First-principles data

We ran r2SCAN on trigonal Ag3O (P-31m) and found that its bulk over shear modulus is 3.60, its longitudinal sound speed is 4.09 km/s, its transverse sound speed is 1.84 km/s, its mean sound speed is 2.08 km/s, its Debye temperature is 250 K and its minimum lattice thermal conductivity is 0.70 W/(m K).
When Ni3Cr2Sb(PO4)6 (R3) is calculated with r2SCAN+U (remark: metallic, and in good metals electrons carry most of the heat), the bulk over shear modulus is 2.75, the longitudinal sound speed is 7.38 km/s, the transverse sound speed is 3.65 km/s, the mean sound speed is 4.10 km/s, the Debye temperature is 537 K and the minimum lattice thermal conductivity is 1.6 W/(m K).
We ran r2SCAN on cubic Co4NiS8 (F-43m) (remark: metallic, and in good metals electrons carry most of the heat) and found that its bulk over shear modulus is 1.76, its longitudinal sound speed is 5.38 km/s, its transverse sound speed is 3.06 km/s, its mean sound speed is 3.40 km/s, its Debye temperature is 406 K and its minimum lattice thermal conductivity is 1.0 W/(m K).
We ran r2SCAN on cubic AlTlO2 (Fd-3m) and found that its bulk over shear modulus is 2.84, its longitudinal sound speed is 4.78 km/s, its transverse sound speed is 2.34 km/s, its mean sound speed is 2.63 km/s, its Debye temperature is 311 K and its minimum lattice thermal conductivity is 0.83 W/(m K).
When monoclinic Bi2In2Sr2As (C2/m) is calculated with r2SCAN+rVV10 (remark: metallic, and in good metals electrons carry most of the heat), the bulk over shear modulus is 2.07, the longitudinal sound speed is 2.97 km/s, the transverse sound speed is 1.61 km/s, the mean sound speed is 1.80 km/s, the Debye temperature is 170 K and the minimum lattice thermal conductivity is 0.35 W/(m K).
We ran r2SCAN on orthorhombic Ti2CaO5 (Pmmn) and found that its bulk over shear modulus is 1.53, its longitudinal sound speed is 6.23 km/s, its transverse sound speed is 3.68 km/s, its mean sound speed is 4.08 km/s, its Debye temperature is 519 K and its minimum lattice thermal conductivity is 1.4 W/(m K).
When tetragonal Rh2PrGe2 (I4/mmm) is calculated with r2SCAN (remark: metallic, and in good metals electrons carry most of the heat), the bulk over shear modulus is 1.84, the longitudinal sound speed is 5.03 km/s, the transverse sound speed is 2.83 km/s, the mean sound speed is 3.15 km/s, the Debye temperature is 356 K and the minimum lattice thermal conductivity is 0.86 W/(m K).
When fcc scandium trihydride is calculated with r2SCAN (remark: metallic, and in good metals electrons carry most of the heat), the bulk over shear modulus is 2.63, the longitudinal sound speed is 7.68 km/s, the transverse sound speed is 3.86 km/s, the mean sound speed is 4.32 km/s, the Debye temperature is 683 K and the minimum lattice thermal conductivity is 2.4 W/(m K).